Simulation summary

DFT (LDA) gives MgCa2F6 in P-31m a calculated smallest direct gap of 6.532 eV.
PET-MAD-S 1.6 (machine-learned potential) gives SrCaCl2 in R-3m (remark: doubtful: it relaxed to a cell whose proportions differ from the given one's by over 8%) a softest optical mode frequency at q = 0 (negative if unstable) of 39.67 cm⁻¹.
DFT (r2SCAN) gives Cu10Zn4FeGe5S20 in C2 an elastic tensor component C46 of 0.6 GPa.
DFT (r2SCAN) gives ZrSiSb2 in Pm a worst-axis ρ0λ of 423 ×10⁻¹⁶ Ω m².
DFT (r2SCAN) gives YCuSnS3 in P2_1/m a lattice dilation term of the bandgap temperature coefficient at room temperature of -0.02 meV/K, an implicit (lattice dilation) part of the zero-point bandgap correction of -1 meV and a thermal expansion contribution to the band gap renormalization at room temperature (including zero-point expansion) of -5 meV.
DFT (r2SCAN) gives Rb5Pu2O8(O2)2 in P-1 a magnetic polarization J of 0.028 T.
DFT (r2SCAN) predicts that YTi2In4 in I4/mmm (remark: With all its spins parallel, the crystal lies 16 meV per spin above this order in r2SCAN, which is far more than in the model. So its spins don't follow the model, and none of these values can be relied on) has a TCW of 289 K.
r2SCAN with spin–orbit coupling gives mobile holes (h⁺) in YInF6 in Fm-3m a Seebeck coefficient S at room temperature and doping concentration 1e+18 cm⁻³ of 831 uV/K, a Seebeck coefficient S at room temperature and doping concentration 1e+19 cm⁻³ of 633 uV/K, a Seebeck coefficient S at room temperature and doping concentration 1e+20 cm⁻³ of 435 uV/K and a Seebeck coefficient S at room temperature and doping concentration 1e+21 cm⁻³ of 238 uV/K.
DFT (r2SCAN) gives SrNi3B in Imma a bulk modulus B of 106 GPa.
DFT (r2SCAN) predicts that BaIrPdIn2 in P4/nmm has a ⟨V_Bader⟩(Ba) of 25.9 Å³, a ⟨V_Bader⟩(Ir) of 29.6 Å³, a ⟨V_Bader⟩(Pd) of 23.7 Å³ and a ⟨V_Bader⟩(In) of 20.7 Å³.
r2SCAN+rVV10 shifted to the HSE06 gap predicts that C4H17N2O12P3Zn2 in Pc has a RI at 589 nm (8° from the c axis) of 1.57, a n (E ∥ b, λ = 589 nm) of 1.58 and a refractive index (589 nm, nearly ⊥ bc plane) of 1.60.
hybrid DFT (HSE06) predicts that PbHg3CdZn4Sn3O16 in P1 has a calculated energy gap of 1.65 eV.
DFT (r2SCAN) gives HfZr2NiIr2Ga3 in Amm2 a Hf 5d contribution to N(EF) in states per eV per Hf atom of 0.36, a Zr 4d contribution to N(EF) in states per eV per Zr atom of 0.42, a Ni 3d contribution to N(EF) in states per eV per Ni atom of 0.27, an Ir 5d contribution to N(EF) in states per eV per Ir atom of 0.35, a Ga 4s contribution to N(EF) in states per eV per Ga atom of 0.012 and a Ga 4p contribution to N(EF) in states per eV per Ga atom of 0.29.
PET-OMat-S (machine-learned potential) predicts that Hf8Al3GaN4 in R-3m has a second-order elastic constant C44 of 74.64 GPa, a highest phonon frequency at q = 0 for the cell used in the calculation of 533.2 cm⁻¹, an energy of mixing ΔE_mix (reference states: Hf2GaN and Hf2AlN, both in space group R-3m) of 4.484 meV per atom, a Voigt-Reuss-Hill Poisson ratio ν_VRH of 0.275, a polycrystalline longitudinal sound velocity of 4.793 km s⁻¹ and a transverse sound velocity vt of the polycrystalline aggregate of 2.670 km s⁻¹.
HSE06 with spin–orbit coupling predicts that the aluminum nitride/Al0.5625Ga0.4375N heterojunction on a (10−10) AlN substrate has a ΔEc (second layer relative to the first layer) of -0.636 eV, a calculated energy gap of the first layer of 5.635 eV and a calculated energy gap of the second layer of 4.590 eV.
r2SCAN+U gives V2O2F3 in Cc a VB1–VB2 splitting in the spin channel of the VBM of 0.00 eV.
hybrid DFT (HSE06) gives a C_Al-Y_Al pair in alpha-aluminum(III) oxide in R-3c (remark: C_Al–Y_Al(-3) can rearrange into a lower defect; C_Al–Y_Al(-3) is lower with its parts further apart; C_Al–Y_Al(-3) has rearranged away from the named sites; the host may rearrange around C_Al(-3)) a complex binding energy (positive if bound) for (C_Al-Y_Al)^{3-} formed from C_Al^{3-} + Y_Al^{0} of 0.70 eV.
DFT (r2SCAN) predicts that D0a TiCu3 has a bulk modulus B of 159 GPa.
DFT (r2SCAN) predicts that Hf4ZnC2N in R-3m has an unscreened Drude plasma frequency ħω_p of 3.13 eV, a smallest principal Drude plasma energy ħω_p of 2.55 eV, a lowest plasmon frequency of 17.46 eV, a solar absorptance of an opaque sample of 50 %, a VLT (10 nm film) of 29 % and a width of the hyperbolic region of 0.00 eV.
WC predicts that LiCaAs in P4/nmm has an effective mass of electrons of 0.20 mₑ.
hybrid DFT (HSE06) gives Ti3Nb3C4N2 in P4mm a DOS near EF (about ±0.4 eV) of 0.290 states/eV per atom.
DFT (r2SCAN) predicts that Sr11Ru10O33 in P-1 has an energy above the convex hull of 18 meV per atom, a cohesion energy of 5.32 eV/atom and a D_calc of 6.19 g cm⁻³.
DFT (r2SCAN) gives TbAgSe2 in I41md a ⟨V_Bader⟩(Ag) of 21.4 Å³, a ⟨V_Bader⟩(Tb) of 16.7 Å³ and a ⟨V_Bader⟩(Se) of 30.7 Å³.
r2SCAN+U predicts that V2O4F in Cc has a mean on-site force constant Φii of V of 612 N/m, a mean on-site force constant Φii of O of 262 N/m and a mean on-site force constant Φii of F of 146 N/m.
DFT (r2SCAN) gives Ba2Rh3Ge in R-3m a R(450 nm) of 46 %, a R(550 nm) of 53 %, a R(633 nm) of 56 % and a R(650 nm) of 55 %.
HSE06 with spin–orbit coupling predicts that Al0.375Ga0.625As/ZnS0.25Se0.75 on GaAs(110) has a ΔEv (first layer relative to the second layer) of 0.900 eV, a calculated energy gap of the first layer of 1.811 eV and a calculated energy gap of the second layer of 2.367 eV.
hybrid DFT (HSE06) gives aeschynite-type YCrWO6 an ε∞ of 4.77, a refractive index n of 2.19, a birefringence Δn of 0.093, a below-gap reflectance of 0.138 and a high-frequency polarizability α∞ of 13.7 Å³ per formula unit.
DFT (r2SCAN) predicts that RbAg2AuS2 in C2/m has an E_f of -0.54 eV/atom.
r2SCAN and HSE06 gives AgIrF5 in C2/c an ε∞ of 2.88, an ionic part of the relative permittivity of 2.08, a refractive index n of 1.70, a birefringence Δn of 0.115, a below-gap reflectance of 0.067 and a high-frequency polarizability α∞ of 10.1 Å³ per formula unit.
DFT (r2SCAN) gives BaAgIn2Sn in Imm2 an EFG tensor eigenvalue Vzz for Ba of 2.86 ×10²¹ V/m², a barium electric field gradient (EFG) asymmetry parameter of 0.03, a Ba quadrupolar coupling magnitude of 16.3 MHz, a frequency of the uppermost Ba NQR line of 8.16 MHz, an EFG tensor eigenvalue Vzz for Ag of -5.19 ×10²¹ V/m² and a silver electric field gradient (EFG) asymmetry parameter of 0.53.
r2SCAN shifted to the HSE06 gap gives RbReF8 in P4/nmm a real part of the refractive index at 589 nm with the electric field perpendicular to c of 1.72 and a real part of the refractive index for E ∥ c at 589 nm of 1.67.
HISS gives GeH3BrClF in Pnma a calculated energy gap of 4.70 eV.